First-principles data

r²SCAN run on Ni3Co/a-HfO2 interface (remark: a learned potential made the glass) finished: electrode work function (WF) after interface cleavage = 4.408 eV, unrelaxed work of adhesion = 2.007 J/m^2
r²SCAN run on trigonal CuAu2Zn2Ga (P-3m1, trigonal) finished: total magnetic moment per atom = 0.0 μB per atom
r2SCAN+rVV10 run on orthorhombic Ge2WO7 (C2221, orthorhombic) finished: total magnetic moment per atom = 0.0 μB per atom
r²SCAN run on tetragonal Cs3NiH5 (P4/mbm, tetragonal) finished: atomization energy per atom = 2.29 eV atom⁻¹, density = 3.84 g/cm^3
r2SCAN+rVV10 run on tetragonal LaAgSb2 (P4/nmm, tetragonal), (001) surface, top layer a half layer of Sb, then La finished: specific surface energy = 1.1 J/m^2
r²SCAN run on triclinic Mg13Pt2 (P-1, triclinic) finished: occupation n_5d per Pt atom = 9.5, occupied Pt 5d band centre relative to EF = -3.59 eV
r2SCAN+rVV10 run on monoclinic ordered La3AsTe0.5Se1.5 (C2/m, monoclinic) finished: R at λ = 450 nm = 24 %, R at λ = 550 nm = 20 %, R at λ = 633 nm = 11 %, R at λ = 650 nm = 10 %
DFT-LDA run on monoclinic CaTlInBrCl3 (Cm, monoclinic) (remark: doubtful: it relaxed to a cell whose proportions differ from the given one's by over 8%) finished: electron effective mass m* = 0.60 m_e